Computed values

Co4Pt (#71) was studied in GAM, where its cell volume V equals 122.1 Å³ and its number of formula units Z equals 2.
Within r2SCANh, F4FeLi2 (#55) is found to have a unit-cell volume of 148.3 Å³ and a number of formula units Z of 2.
Within hybrid DFT (HSE06), VWIrCu (Pmmm) is found to have a unit cell volume of 54.11 Å³ and a number of atoms in the cell of 4.
Within DFT (r2SCAN), AgCu4Tm (#216) is found to have a unit cell volume (24 atoms) of 347.0 Å³.
Within DFT-PBEsol, Ga3In5 (#47) is found to have a volume of the unit cell of 181.5 Å³ and a number of formula units Z of 1.
Within r2SCAN+rVV10, CaSc4In2S8 (C2/m) is found to have a volume of the conventional unit cell of 687.6 Å³ and a number of atoms in the cell of 30.
Within r2SCAN+rVV10, vanthoffite (MgNa6O16S4) is found to have a unit cell volume (Z = 2) of 648.5 Å³.
Within PET-OMat-S (machine-learned potential), Ge4NiPdPt2 (#6) is found to have a volume of the conventional unit cell (8 atoms) of 128.5 Å³ and a volume per atom of 16.06 Å³.
Cu5Ni (#155) was studied in hybrid DFT (HSE06), where its unit cell volume (hexagonal axes) equals 210.4 Å³ and its number of atoms in the cell equals 18.
Within DFT (r2SCAN), cobalt metatitanate (CoTiO3) (#148) is found to have a volume of the unit cell (hexagonal axes, 30 atoms) of 305.7 Å³ and a volume per atom of 10.19 Å³.
Within r2SCAN+rVV10, CaHSi (#63) is found to have a cell volume of 199.8 Å³, a number of formula units Z of 4 and a volume per atom of 16.65 Å³.
Within EAM (force field), Ta3Ti (#225) is found to have a unit-cell volume (16 atoms) of 286.3 Å³ and a volume per atom of 17.89 Å³.
Within r2SCAN+rVV10, CsMgP (#129) is found to have a conventional cell volume (Z = 2) of 170.4 Å³.
BPt2 (#225) was studied in DFT (r2SCAN), where its conventional cell volume (Z = 4) equals 155.0 Å³.
BaCa2O3 (#71) was studied in MACE-MPA-0 (machine-learned potential), where its unit cell volume (12 atoms) equals 209.7 Å³ and its volume per atom equals 17.48 Å³.
Li6InN3 (P-1) was studied in DFT (r2SCAN), where its volume of the unit cell (20 atoms) equals 194.2 Å³.